Calculated properties

HgCuAgSiSe4 (I-4), (101) slab, top layer half a layer of Hg, then Se, from the bulk band edges by HSE -> E_vac − E_VBM 5.56 eV
Nd2Mn3Sb4S12 (P-1), (-131) surface, ending in S over NdSb, from the bulk band edges by r²SCAN (remark: 4f levels left out) -> E_vac − E_VBM 4.68 eV
MoBa2O5 (P1), (01-1) slab, top layer O (out of BaO), then O, MoO, Ba (out of BaO) and O, from the bulk band edges by r²SCAN -> E_vac − E_VBM 5.22 eV
NbLi2F6 (P-31m), (10-11) slab, top layer F, then F and Li, from the bulk band edges by r²SCAN -> E_vac − E_VBM 5.12 eV
Ru2Sr3O9 (P-1), (110) slab, top layer O, then Sr2O4, O and 2 O, from the bulk band edges by HSE -> E_vac − E_VBM 6.01 eV
VSe2H, neutral Se vacancy in a sheet, 48-atom cell by GGA-PBEsol -> E_vac − E_VBM 5.53 eV
Zn3(BO3)2 (P-1), (001) surface, ending in O over ZnB, from the bulk band edges by r²SCAN -> E_vac − E_VBM 7.27 eV
TeAsCl (P3m1), isolated sheet, 1 monolayer by rVV10 (remark: doubtful) -> E_vac − E_VBM 5.57 eV
vacancy-ordered double perovskite HfCs2I6, (110) slab, top layer half a layer of I, then Cs2HfI2, from the bulk band edges by r2SCAN+rVV10 -> E_vac − E_VBM 6.13 eV
ScSbO4 (P21/c), (11-1) surface by r²SCAN -> E_vac − E_VBM 7.77 eV
HfSe3 (Cmcm), (110) slab, top layer Se, then Hf, from the bulk band edges by HSE -> E_vac − E_VBM 5.33 eV
Sn2Pb3S2Se3 (R3m), (11-20) slab, thickness t = 8.4 Å by r²SCAN (remark: doubtful: the cells may differ in a second way, such as a distortion that only some of them made, so their differences needn't come from the stated change) -> E_vac − E_VBM 4.56 eV
RuSi2 (Cmce), (001) surface, ending in half a plane of Si over 2 Ru, from the bulk band edges by HSE -> E_vac − E_VBM 4.41 eV
Ge7Si25 (P1), (010) slab, top layer Ge2Si6, then GeSi7, from the bulk band edges by HSE -> E_vac − E_VBM 4.98 eV
Ca2OBr2 (P21/c), (100) surface by r²SCAN -> E_vac − E_VBM 6.44 eV
GaLaSe2 (Pmc2_1), (010) slab, thickness t = 11.6 Å by GGA-PBEsol -> E_vac − E_VBM 3.20 eV